Simulation summary

Formula	Space group	Theory	Result
La2PdCu6Al3 intermetallic	P2/m	r²SCAN	nearest-neighbour Cu–Cu distance 2.51 angstrom; nearest-neighbour Cu–Al distance 2.52 angstrom; nearest-neighbour Pd–Cu distance 2.67 angstrom; nearest-neighbour La–Cu distance 2.97 angstrom
KScSeS	R3m	r²SCAN	m*_DOS (electrons) 2.0 mₑ; effective density of states in the conduction band at 300 K 7.2e+19 cm^-3; E_CB2 − E_CB1 1.37 eV; hole mass 0.68 mₑ; hole DOS mass m_dh 1.5 mₑ; valence band effective density of states N_v at 300 K 4.5e+19 cm^-3